Calculated properties

PbEuBr4 (R-3m) by r2SCAN+rVV10 → saturation magnetic polarisation Js 0.39 T, spin polarization at EF 73 %
BaCuSe3Y (No. 63), La substitutional on Ba, in the growth limit that most favours this defect by r2SCAN+rVV10 with HSE06 band edges (remark: further charges may be stable) → E_f(q = +1, EF = E_VBM) -0.71 eV, E_f(q = 0, EF = E_VBM) 1.03 eV
CaO6P2 (No. 12) by DD-RSH-CAM+SOC → calculated lowest direct bandgap 9.771 eV
InAl3N3Sb (Pm), on the lattice of InAl3N3As by DFT-HSE06 → lowest optical phonon frequency at Γ (imaginary shown as negative) 31.78 1/cm
InLa5Te8 (No. 82) by r2SCAN+rVV10 → enthalpy of formation -1.71 eV atom⁻¹
Hf3NiGa2Al3 (P-62m) by DFT-r2SCAN → number of electrons in occupied 4p states per Ga atom 2.5, occupied Ga 4p band center relative to the Fermi level -3.44 eV, number of electrons in occupied 3p states per Al atom 2.3, occupied Al 3p band center relative to the Fermi level -4.02 eV
GdO4V (No. 88), V 2p XPS peak, reference: vanadium, in space group 229 by DFT-r2SCAN → core-level binding energy referenced to the VBM 514.40 eV, core-level ΔEb 2.30 eV, initial-state component of the XPS chemical shift 0.51 eV, final-state screening contribution to the chemical shift 1.79 eV
Li2ZnSe2 (P3m1) by DFT-r2SCAN → mass density 4.12 g/cm³, formation energy ΔEcp relative to the most competing phases 37 meV per atom
AgAu2Pd3 (No. 65) by DFT-r2SCAN → dNN(Ag–Ag) 2.82 Å, dNN(Au–Au) 2.83 Å, first-neighbor distance r(Pd–Au) 2.83 Å, dNN(Pd–Pd) 2.83 Å
GaMn2O6Zn (No. 1) by r2SCAN+U → E_hull 56 meV per atom, mass density 5.75 g/cm³
C16H14N8S2 (P21/c) by r2SCAN+rVV10 → principal component of the electric field gradient at the sulfur site -23.9 ×10²¹ V/m², EFG asymmetry parameter η at the S site 0.81, S NQCC (absolute value) 40.0 MHz, highest nuclear quadrupole resonance frequency of sulfur 22.1 MHz
Sb4Sn3Sr (No. 62) by r2SCAN+rVV10 → enthalpy of formation -0.34 eV atom⁻¹